Simulation summary

Ba3SrNb2O9 (P63/mmc), +3% biaxial strain in the (0001) plane
functional: PBE0@PBE
calculated band gap: 5.81 eV

TiNbFe (Imma)
functional: HISS
calculated band gap: 0.00 eV

CaMnSiO4 (Cmcm)
functional: r2SCAN+U
calculated band gap: 3.48 eV

LiPoO2Br (P21/m)
functional: HSE06 hybrid DFT
calculated band gap: 4.31 eV